Computed values

Task: estimate the DFT-r2SCAN result for CdSe3Si (I-42d, No. 122).
Answer: formation energy per atom -0.59 eV/atom

Q: What does DFT-r2SCAN give for CeRuSi3 (I4mm, No. 107)?
A: The formation energy per atom is -0.73 eV/atom.

Task: estimate the DFT-r2SCAN result for Li2RhSb (F-43m, No. 216).
Answer: formation energy per atom -0.60 eV/atom

Task: estimate the DFT-PBEsol result for Mg2RhSn (F-43m, No. 216).
Answer: formation energy per atom -0.32 eV/atom

Task: estimate the r2SCAN+U result for Sm2CoAlO6 (P21/c).
Answer: formation energy per atom -3.13 eV/atom

Q: What does DFT-PBEsol give for As2C2TcTi3 (P3m1, No. 156)?
A: The formation energy per atom is -0.75 eV/atom.

Q: What does DFT-r2SCAN give for NaB2AsO6 (R-3)?
A: The formation energy per atom is -2.08 eV/atom.

Task: estimate the DFT-r2SCAN result for Cs2K2S11Ta4 (C2, No. 5).
Answer: formation energy per atom -1.37 eV/atom

Task: estimate the DFT-PBEsol result for AsIn3P2 (I-4m2, No. 119).
Answer: formation energy per atom -0.19 eV/atom

Q: What does PET-OMAD-S (machine-learned potential) give for RuSiW (F-43m, No. 216)?
A: The formation energy per atom is -0.11 eV/atom.

Q: What does DFT-r2SCAN give for LiMg2Zn3 (P63/mmc)?
A: The formation energy per atom is -0.17 eV/atom.

Q: What does PET-OMat-S (machine-learned potential) give for Cd2HgSSe2 (I-4m2, No. 119)?
A: The formation energy per atom is -0.48 eV/atom.